r²SCAN predicts that YAl7N8 in Cm has a magnetic moment of 0.00 μB/formula unit. PBE gives B2 RuTi a total magnetization per formula unit of 0.00 μ_B. PBEsol gives rhombohedral AlCr₃FeZnSe₈ in R3m, #160 (remark: not the ground state) a net magnetic moment of 12.96 μB per formula unit. revPBE gives hexagonal Al₅Co₂ in P6₃/mmc, #194 a magnetic moment of 0.00 μB per formula unit. PBE+U predicts that Ca2ScCoO5 in Ima2 has a net moment of 0.00 μB/formula unit. r²SCAN gives Rb2NbO3F in I4mm a magnetic moment of 0.00 μB/formula unit. r²SCAN predicts that orthorhombic AlIrLa in Pnma, #62 has a total magnetic moment of 0.00 μB/formula unit. MS2 gives Cs2RuI6 in Fm-3m (remark: another spin order may be lower) a total magnetization per formula unit of 2.00 μ_B. WC gives rhombohedral Mo₄Mn in R3̄m, #166 (remark: not the ground state) a net magnetic moment of 2.08 μB per formula unit. r²SCAN gives rhombohedral IrCe₆O₁₂ in R3̄, #148 (remark: another spin order may be lower) a magnetic moment per formula unit of 3.00 μB. r²SCAN-L predicts that orthorhombic W₂Cr₃VMn₂O₁₆ in Imm2, #44 (remark: not the ground state) has a magnetic moment of 17.00 μB per formula unit. r²SCAN predicts that Eu3ZnNb2O9 in P-3m1 has a magnetic moment of 21.0 μB/formula unit. r²SCAN+rVV10 predicts that trigonal Sn₃AuSe₂ in P3̄m1, #164 has a total spin moment of 0.00 μB/formula unit. r²SCAN predicts that orthorhombic Zr₄YN₅ in Immm, #71 has a total magnetic moment of 0.00 μB per formula unit. r²SCAN predicts that tetragonal HfRhTe in P4/nmm, #129 has a magnetic moment of 0.00 μB/formula unit. r²SCAN+U gives BaLaNiNbO6 in P1 a magnetic moment per formula unit of 0.00 μB. HSE06 predicts that tetragonal Cu₂KRbF₆ in P4/m, #83 has a magnetic moment of 0.00 μB/formula unit. r²SCAN+rVV10 gives monoclinic InCs₃As₂ in P2₁/c, #14 a total spin moment of 0.00 μB/formula unit. r²SCAN gives tetragonal Ir₂CsAs₂ in I4/mmm, #139 a total spin moment of 0.00 μB/formula unit. PBEsol predicts that rhombohedral CrAuSe₂ in R3m, #160 (remark: other calculations of this phase find no net moment) has a magnetic moment of 2.99 μB per formula unit. optB86b-vdW gives rhombohedral TaBSe in R3̄m, #166 a magnetic moment per formula unit of 0.00 μB. r²SCAN+rVV10 predicts that monoclinic Y₅Si₃Te₁₂ in P2/m, #10 has a total magnetization per formula unit of 0.00 μ_B. r²SCAN gives alpha-trisilicon tetranitride a total magnetization per formula unit of 0.00 μ_B. PBE predicts that tetragonal GaRhPt₂ in P4/nmm, #129 has a net magnetic moment of 0.00 μB/formula unit.